DFT results

monoclinic CuMgInTe₃ (space group Cm), free carriers (electrons) by HSE06 with spin–orbit coupling → maximum PF/τ at 300 K 4.9 ×10¹⁰ W/(m K² s), maximum PF/τ at 600 K 16 ×10¹⁰ W/(m K² s), maximum PF/τ at 900 K 30 ×10¹⁰ W/(m K² s)
tetragonal lithium nitridotungstate (Li₆WN₄) (space group P4₂/nmc), holes in the valence band by HSE06 with spin–orbit coupling → maximum power factor divided by relaxation time at 300 K with a Seebeck coefficient magnitude of at least 100 μV/K 10 ×10¹⁰ W/(m K² s)
CaSnO3 (space group Imma), holes by r2SCAN with spin–orbit coupling → maximum PF/τ at 300 K 18 ×10¹⁰ W/(m K² s), maximum PF/τ at 600 K 36 ×10¹⁰ W/(m K² s), maximum PF/τ at 900 K 42 ×10¹⁰ W/(m K² s)
orthorhombic MgTiN₂ (space group Pnma), holes in the valence band by HSE06 with spin–orbit coupling → maximum PF/τ at 300 K 3.4 ×10¹⁰ W/(m K² s), maximum PF/τ at 600 K 9.5 ×10¹⁰ W/(m K² s), maximum PF/τ at 900 K 17 ×10¹⁰ W/(m K² s)